Rb₄La₃NpSe₈ (space group R3̄m) by r2SCAN+rVV10 -> La-site Vzz 4.54 ×10²¹ V/m², asymmetry parameter η of the La EFG tensor 0.15, size of the La NMR quadrupolar coupling CQ 22.6 MHz, highest La NQR frequency 4.84 MHz
Sr₂LaAgF₈ (space group I4/mmm) by HSE -> calculated bandgap energy 5.5 eV
Cu7V6O19 (space group P-1) by r2SCAN+U -> elastic stiffness constant C24 -6.3 GPa, elastic stiffness constant C25 2.4 GPa, elastic stiffness constant C26 2.8 GPa, elastic stiffness constant C34 20.5 GPa, elastic stiffness constant C35 9.6 GPa, elastic stiffness constant C36 9.7 GPa
Hf₄InC₂Se (space group P6̄m2) by r²SCAN (remark: metallic, and in good metals electrons carry most of the heat) -> electronic part of the thermal conductivity at 300 K derived from the electrical resistivity via the W–F law 48 W/m·K, K/μ 1.36, longitudinal wave velocity 5.09 km s⁻¹, transverse sound velocity 3.10 km s⁻¹, mean sound velocity vm 3.42 km s⁻¹, Debye temperature θD 399 K, minimum lattice thermal conductivity κ_min 0.96 W/m·K
Sc₃Si₅/indium arsenide (100) Schottky contact by r²SCAN -> interfacial energy σ 0.130 J/m^2
ordered Hf₀.₂Zr₀.₈SeTe (space group P3m1) by r2SCAN+rVV10 -> lattice parameter a 3.887 Å, unit-cell edge length c 32.50 Å, crystallographic density Dx 6.154 g/cc, average nearest-neighbor distance 2.773 Å, d_min(Te–first shell) 2.865 Å, d_max from Te to its first coordination shell 2.916 Å
FrCrP₂S₇ (space group C2) by r2SCAN+rVV10 -> maximum spin moment within an atomic sphere 2.71 Bohr magnetons
OsGa₃ (space group P4₂/mnm), +1.2% equibiaxial strain in (001) by r²SCAN -> lattice parameter a 6.561 Å, unit-cell edge length c 6.702 Å, crystallographic density Dx 9.195 g/cc, average nearest-neighbor distance 2.470 Å, d_min(Os–first shell) 2.462 Å, d_max from Os to its first coordination shell 2.988 Å